Computed values

When O8Rh3Sr2 (space group #12) is calculated with HSE06, the calculated band gap E_g is 1.61 eV.